Calculated properties

BaAl2HfO6 (space group R32) was studied in SevenNet-l3i5+D3(BJ) (machine-learned potential), where its cell volume (hexagonal axes, 30 atoms) equals 324.1 Å³. Within PET-OMAD-S (machine-learned potential), Zn3In2 (space group R-3m) is found to have a unit cell volume (hexagonal axes) of 299.3 Å³, a number of formula units Z of 3 and a volume per atom of 19.95 Å³. C2H6O6 (space group P2_1/c) was studied in r²SCAN+D3(BJ)-ATM, where its conventional cell volume (28 atoms) equals 225.9 Å³. Au5Li (space group P4/mmm) was studied in SOGGA, where its cell volume (6 atoms) equals 95.68 Å³. Within GGA-PBEsol, BaCaZr2O6 (space group Pm) is found to have a unit cell volume (10 atoms) of 144.1 Å³. Within PET-OMat-S (machine-learned potential), delta-AuSn (space group P6_3/mmc) is found to have a cell volume V of 95.45 Å³ and a number of formula units Z of 2. Sr2Au (space group I4/mcm) was studied in GGA-PBEsol, where its cell volume V equals 411.0 Å³ and its number of atoms in the cell equals 12. Within GGA-PBEsol, Li2HgGeS2Se2 (space group Fmm2) is found to have a unit-cell volume (32 atoms) of 717.9 Å³. CdSnAs2 (cadmium tin diarsenide) (space group Pna2_1) was studied in r²SCAN+rVV10, where its volume of the conventional unit cell equals 447.5 Å³ and its number of formula units Z equals 4. Within GGA-PBEsol, Mn3FeCo4P4 (space group Pm) is found to have a volume of the unit cell of 128.9 Å³ and a number of atoms in the cell of 12. Within HSE, orthorhombic calcium metagermanate perovskite is found to have a unit cell volume of 206.6 Å³ and a number of atoms in the cell of 20. Tl4SnS4 (space group P-43m) was studied in DFT-LDA, where its cell volume equals 247.5 Å³ and its number of formula units Z equals 1. Within SevenNet-l3i5 (machine-learned potential), Ag2Se (space group I4/mmm) is found to have a volume of the conventional unit cell (6 atoms) of 135.3 Å³ and a volume per atom of 22.55 Å³. Within HSEsol, AgCuAl2 (space group I-4m2) is found to have a unit cell volume of 118.2 Å³ and a number of atoms in the cell of 8. MgAl2Se2S2 (space group R-3m) was studied in r²SCAN, where its unit cell volume (hexagonal axes) equals 484.9 Å³ and its number of atoms in the cell equals 21. Within SCAN+rVV10, V2Ta2Mo3 (space group C2/m) (remark: doubtful: the cell isn't fully relaxed) is found to have a cell volume (Z = 2) of 215.3 Å³.